Calculated properties

According to DFT-r2SCAN, Sc2Te3 in No. 71 has a density of 5.098 g/cc, a mean distance to the closest neighbouring atom of 2.915 Å, a lattice parameter a of 4.115 Å, a lattice constant b of 5.857 Å, a cell length c of 12.78 Å and a mean distance d_avg of the 4 nearest atoms from the Te site of 2.923 Å. In the lab, Sc2Te3 (phase not stated) shows a density of 5.29 g/cm³.
At the DFT-r2SCAN level, ordered MoAs0.5P0.5 in No. 25 (4/4 superlattice) shows a density of 8.079 g/cc, a mean distance to the closest neighbouring atom of 2.491 Å, a lattice parameter a of 3.248 Å, a lattice constant b of 3.293 Å, a cell length c of 22.89 Å and a mean nearest-neighbour (NN) distance of phosphorus for a coordination number of 6 of 2.475 Å.
At the DFT-r2SCAN level, W3Al2Si4 in C2 shows a density of 9.54 g/cc, an E_compound − E_competing phases of -1 meV atom⁻¹, an E_coh of 5.80 eV per atom and a total DOS at the Fermi energy of 0.37 per eV per atom.
According to DFT-r2SCAN, CaMg2N2 in P-3m1 has a density of 2.97 g/cc, an E_compound − E_competing phases of -47 meV atom⁻¹ and an E_coh of 4.01 eV per atom.